{"formula": "LaCoIrGe2", "sg": "I-4m2", "xc": "PBEsol+DMFT", "largest paramagnetic-state d-shell local moment at long times [μB]": 0.232, "largest instantaneous d-electron local moment [μB]": 1.436, "quasiparticle mass enhancement": 1.219}
{"formula": "FePt6Pd", "sg": "P4/mmm", "xc": "PBEsol+DMFT", "largest paramagnetic-state d-shell local moment at long times [μB]": 2.960, "largest instantaneous d-electron local moment [μB]": 3.097}
{"formula": "Cl4 F1 In2 Ti1", "sg": "P4/mmm, tetragonal", "xc": "PBEsol+DMFT", "largest paramagnetic-state d-shell local moment at long times [μB]": 0.981, "largest instantaneous d-electron local moment [μB]": 1.320}
{"formula": "MnAl2", "sg": "Fddd", "case": "Si substituting for Al, 6.25% Si", "xc": "PBEsol+DMFT", "remark": "doubtful: the cells may differ in a second way, such as a distortion that only some of them made, so their differences needn't come from the stated change", "largest paramagnetic-state d-shell local moment at long times [μB]": 1.788, "largest instantaneous d-electron local moment [μB]": 2.528}
{"formula": "Mn1 Ni2 Pt1", "sg": "P4/mmm, tetragonal", "xc": "PBEsol+DMFT", "largest paramagnetic-state d-shell local moment at long times [μB]": 3.571, "largest instantaneous d-electron local moment [μB]": 3.733}
{"formula": "Mn3 Rh1", "sg": "P-4m2, tetragonal", "xc": "PBEsol+DMFT", "largest paramagnetic-state d-shell local moment at long times [μB]": 1.732, "largest instantaneous d-electron local moment [μB]": 2.643, "quasiparticle mass enhancement": 3.693}
{"formula": "Mo1 Pt2 Se8 V1", "sg": "P2, monoclinic", "case": "2D sheet, 1L", "xc": "PBEsol+DMFT", "largest paramagnetic-state d-shell local moment at long times [μB]": 1.054, "largest instantaneous d-electron local moment [μB]": 2.046, "quasiparticle mass enhancement": 2.136}
{"formula": "Fe4 Mg1 Mn2 N2 Zn1", "sg": "I4/mmm, tetragonal", "xc": "PBEsol+DMFT", "largest paramagnetic-state d-shell local moment at long times [μB]": 3.039, "largest instantaneous d-electron local moment [μB]": 3.305}
{"formula": "Au1 Pd1 Sb2", "sg": "P-3m1, trigonal", "case": "4 GPa", "xc": "PBEsol+DMFT", "largest paramagnetic-state d-shell local moment at long times [μB]": 0.014, "largest instantaneous d-electron local moment [μB]": 0.722, "quasiparticle mass enhancement": 1.006}
{"formula": "Lu1 V2", "sg": "P6/mmm, hexagonal", "xc": "PBEsol+DMFT", "largest paramagnetic-state d-shell local moment at long times [μB]": 0.397, "largest instantaneous d-electron local moment [μB]": 2.009, "quasiparticle mass enhancement": 1.394}
{"formula": "Ga4 Mn1", "sg": "R-3m, rhombohedral", "case": "tungsten incorporated on the manganese sublattice (WMn), 1/6 substitution", "xc": "PBEsol+DMFT", "largest paramagnetic-state d-shell local moment at long times [μB]": 0.621, "largest instantaneous d-electron local moment [μB]": 1.978}
{"formula": "F1 Ru1 S1", "sg": "P3m1, trigonal", "xc": "PBEsol+DMFT", "largest paramagnetic-state d-shell local moment at long times [μB]": 0.283, "largest instantaneous d-electron local moment [μB]": 1.510, "quasiparticle mass enhancement": 1.278}
{"formula": "Co3 Sn4", "sg": "R-3m, rhombohedral", "xc": "PBEsol+DMFT", "largest paramagnetic-state d-shell local moment at long times [μB]": 0.340, "largest instantaneous d-electron local moment [μB]": 1.428, "quasiparticle mass enhancement": 1.493}
{"formula": "cubic MnZrF6", "sg": "Fm-3m", "case": "-1% biaxial strain in the (001) plane", "xc": "PBEsol+DMFT", "largest paramagnetic-state d-shell local moment at long times [μB]": 4.911, "largest instantaneous d-electron local moment [μB]": 4.920}
{"formula": "chromium trichloride", "sg": "R-3c, rhombohedral", "xc": "PBEsol+DMFT", "largest paramagnetic-state d-shell local moment at long times [μB]": 3.046, "largest instantaneous d-electron local moment [μB]": 3.208}
{"formula": "half-Heusler MnCoTe", "case": "uniaxially strained by +1.5% along [111]", "xc": "PBEsol+DMFT", "largest paramagnetic-state d-shell local moment at long times [μB]": 3.710, "largest instantaneous d-electron local moment [μB]": 3.826}